DFT results

r²SCAN+rVV10 run on non-crystalline Si0.63Ca0.37OxNy (N/(N+O) = 0.48) (remark: a learned potential made the glass) finished: site-averaged Ca Born charge = 2.39 e, site-averaged N Born charge = -2.30 e, site-averaged O Born charge = -1.98 e, site-averaged Si Born charge = 3.05 e
r²SCAN+rVV10 run on non-crystalline Al0.4Si0.3Y0.3O1.65 (remark: a learned potential made the glass) finished: site-averaged Al Born charge = 2.76 e, site-averaged O Born charge = -1.90 e, site-averaged Si Born charge = 3.17 e, site-averaged Y Born charge = 3.64 e
r²SCAN+rVV10 run on non-crystalline Ge8Se58Si34 (remark: a learned potential made the glass) finished: site-averaged Ge Born charge = 1.76 e, site-averaged Se Born charge = -1.30 e, site-averaged Si Born charge = 1.81 e
r²SCAN+rVV10 run on non-crystalline Si0.38Al0.27Ca0.19B0.16OxNy (N/(N+O) = 0.38) (remark: a learned potential made the glass) finished: site-averaged Al Born charge = 2.68 e, site-averaged B Born charge = 1.90 e, site-averaged Ca Born charge = 2.38 e, site-averaged N Born charge = -2.17 e, site-averaged O Born charge = -1.87 e, site-averaged Si Born charge = 3.12 e
r²SCAN+rVV10 run on amorphous Al57Mg33Si10 oxide (remark: a learned potential made the glass) finished: site-averaged Al Born charge = 2.66 e, site-averaged Mg Born charge = 2.03 e, site-averaged O Born charge = -1.80 e, site-averaged Si Born charge = 3.08 e
r²SCAN+rVV10 run on non-crystalline Hf0.59Al0.41OxNy (N/(N+O) = 0.49) (remark: a learned potential made the glass) finished: site-averaged Al Born charge = 2.90 e, site-averaged Hf Born charge = 4.66 e, site-averaged N Born charge = -3.02 e, site-averaged O Born charge = -2.47 e
r²SCAN+rVV10 run on non-crystalline As17Sb13Se70 (remark: a learned potential made the glass) finished: site-averaged As Born charge = 1.87 e, site-averaged Sb Born charge = 3.00 e, site-averaged Se Born charge = -1.00 e
r²SCAN+rVV10 run on non-crystalline Nb0.51Ta0.49O2.5 (remark: a learned potential made the glass) finished: site-averaged Nb Born charge = 6.24 e, site-averaged O Born charge = -2.51 e, site-averaged Ta Born charge = 6.30 e
r²SCAN+rVV10 run on amorphous Zr58Hf27La15 oxide (remark: a learned potential made the glass) finished: site-averaged Hf Born charge = 4.99 e, site-averaged La Born charge = 4.33 e, site-averaged O Born charge = -2.58 e, site-averaged Zr Born charge = 5.11 e
r²SCAN+rVV10 run on non-crystalline In0.8Ga0.2O1.5 (remark: a learned potential made the glass) finished: site-averaged Ga Born charge = 2.98 e, site-averaged In Born charge = 3.25 e, site-averaged O Born charge = -2.14 e
r²SCAN+rVV10 run on non-crystalline Sb36Se22Te42 (remark: a learned potential made the glass) finished: site-averaged Sb Born charge = 3.63 e, site-averaged Se Born charge = -2.58 e, site-averaged Te Born charge = -1.76 e
r²SCAN+rVV10 run on non-crystalline La0.47Hf0.3Al0.23O1.65 (remark: a learned potential made the glass) finished: site-averaged Al Born charge = 2.77 e, site-averaged Hf Born charge = 4.69 e, site-averaged La Born charge = 4.12 e, site-averaged O Born charge = -2.41 e
r²SCAN+rVV10 run on amorphous Al60Sr40 oxide (remark: a learned potential made the glass) finished: site-averaged Al Born charge = 2.49 e, site-averaged O Born charge = -1.89 e, site-averaged Sr Born charge = 2.40 e
r²SCAN+rVV10 run on non-crystalline Si0.57Y0.27Zr0.16O1.865 (remark: a learned potential made the glass) finished: site-averaged O Born charge = -1.95 e, site-averaged Si Born charge = 3.32 e, site-averaged Y Born charge = 3.70 e, site-averaged Zr Born charge = 4.67 e
r²SCAN+rVV10 run on amorphous Si79B21 oxynitride with 40% N (remark: a learned potential made the glass) finished: site-averaged B Born charge = 2.10 e, site-averaged N Born charge = -2.11 e, site-averaged O Born charge = -1.81 e, site-averaged Si Born charge = 3.29 e
r²SCAN+rVV10 run on amorphous As5Se70Te25 (remark: a learned potential made the glass) finished: site-averaged As Born charge = 1.67 e, site-averaged Se Born charge = -0.44 e, site-averaged Te Born charge = 0.87 e
r²SCAN+rVV10 run on amorphous Zr52Y48 oxide (remark: a learned potential made the glass) finished: site-averaged O Born charge = -2.52 e, site-averaged Y Born charge = 3.84 e, site-averaged Zr Born charge = 4.95 e
r²SCAN+rVV10 run on non-crystalline Si0.54Mg0.4B0.06O1.57 (remark: a learned potential made the glass) finished: site-averaged B Born charge = 2.07 e, site-averaged Mg Born charge = 2.02 e, site-averaged O Born charge = -1.66 e, site-averaged Si Born charge = 3.09 e
r²SCAN+rVV10 run on non-crystalline Ag5Sb45Se50 (remark: a learned potential made the glass) finished: site-averaged Ag Born charge = 1.04 e, site-averaged Sb Born charge = 2.35 e, site-averaged Se Born charge = -2.22 e
r²SCAN+rVV10 run on non-crystalline Al0.55Hf0.24Si0.21OxNy (N/(N+O) = 0.28) (remark: a learned potential made the glass) finished: site-averaged Al Born charge = 2.81 e, site-averaged Hf Born charge = 4.44 e, site-averaged N Born charge = -2.44 e, site-averaged O Born charge = -2.06 e, site-averaged Si Born charge = 3.23 e
r²SCAN+rVV10 run on non-crystalline Ge49S37Se14 (remark: a learned potential made the glass) finished: site-averaged Ge Born charge = 2.15 e, site-averaged S Born charge = -2.14 e, site-averaged Se Born charge = -1.82 e
r²SCAN+rVV10 run on non-crystalline Si0.81Ca0.19OxNy (N/(N+O) = 0.38) (remark: a learned potential made the glass; the cells have voids) finished: site-averaged Ca Born charge = 2.41 e, site-averaged N Born charge = -2.17 e, site-averaged O Born charge = -1.85 e, site-averaged Si Born charge = 3.14 e
r²SCAN+rVV10 run on non-crystalline Hf0.4Ba0.34La0.26O1.53 (remark: a learned potential made the glass) finished: site-averaged Ba Born charge = 2.74 e, site-averaged Hf Born charge = 4.48 e, site-averaged La Born charge = 4.05 e, site-averaged O Born charge = -2.47 e
r²SCAN+rVV10 run on non-crystalline Si-La-O (cation ratio Si:La = 91:9) (remark: a learned potential made the glass; the cells have voids) finished: site-averaged La Born charge = 3.70 e, site-averaged O Born charge = -1.68 e, site-averaged Si Born charge = 3.27 e
r²SCAN+rVV10 run on non-crystalline Ge21In15Te64 (remark: a learned potential made the glass) finished: site-averaged Ge Born charge = 2.20 e, site-averaged In Born charge = 3.13 e, site-averaged Te Born charge = -1.43 e
r²SCAN+rVV10 run on non-crystalline Si0.73Al0.27OxNy (N/(N+O) = 0.2) (remark: a learned potential made the glass) finished: site-averaged Al Born charge = 2.70 e, site-averaged N Born charge = -2.06 e, site-averaged O Born charge = -1.74 e, site-averaged Si Born charge = 3.19 e
r²SCAN+rVV10 run on amorphous 25.9Al2O3–18B2O3–31.7SiO2–24.5GeO2 (mol%) (remark: a learned potential made the glass) finished: site-averaged Al Born charge = 2.75 e, site-averaged B Born charge = 2.18 e, site-averaged Ge Born charge = 3.19 e, site-averaged O Born charge = -1.64 e, site-averaged Si Born charge = 3.17 e
r²SCAN+rVV10 run on amorphous Si oxynitride with 26% N (remark: a learned potential made the glass; the cells have voids) finished: site-averaged N Born charge = -2.01 e, site-averaged O Born charge = -1.71 e, site-averaged Si Born charge = 3.17 e
r²SCAN+rVV10 run on non-crystalline As7Ge32Se61 (remark: a learned potential made the glass) finished: site-averaged As Born charge = 1.17 e, site-averaged Ge Born charge = 2.34 e, site-averaged Se Born charge = -1.35 e
r²SCAN+rVV10 run on amorphous Ge5Se95 (remark: a learned potential made the glass) finished: site-averaged Ge Born charge = 2.33 e, site-averaged Se Born charge = -0.12 e
r²SCAN+rVV10 run on non-crystalline Al0.52Ti0.35Ta0.13O1.805 (remark: a learned potential made the glass) finished: site-averaged Al Born charge = 3.10 e, site-averaged O Born charge = -2.19 e, site-averaged Ta Born charge = 5.71 e, site-averaged Ti Born charge = 4.54 e
r²SCAN+rVV10 run on amorphous Al53Y24Hf23 oxide (remark: a learned potential made the glass) finished: site-averaged Al Born charge = 2.82 e, site-averaged Hf Born charge = 4.55 e, site-averaged O Born charge = -2.13 e, site-averaged Y Born charge = 3.72 e